{"formula": "O₁₀Ta₃U", "sg": "Fddd, No. 70", "xc": "r2SCAN+U shifted to the HSE06 gap", "refractive index at 589 nm (along a)": 2.09, "refractive index at 589 nm (along b)": 2.08, "refractive index at 589 nm (along c)": 2.20}
{"formula": "K2RuW3O12", "sg": "R-3m", "xc": "r2SCAN shifted to the HSE06 gap", "refractive index at 589 nm (across c)": 2.33, "refractive index at 589 nm (along c)": 2.56}
{"formula": "C₂MnO₆Tl", "sg": "P-1, No. 2", "xc": "r2SCAN+U shifted to the HSE06 gap", "refractive index at 589 nm (at 47° from c)": 1.76, "refractive index at 589 nm (at 43° from c)": 2.05, "refractive index at 589 nm (at 28° from a)": 2.19}
{"formula": "BiCuPdS₃", "sg": "P2₁2₁2₁, No. 19", "xc": "r2SCAN shifted to the HSE06 gap", "refractive index at 589 nm (along a)": 4.08, "refractive index at 589 nm (along b)": 4.95, "refractive index at 589 nm (along c)": 5.19}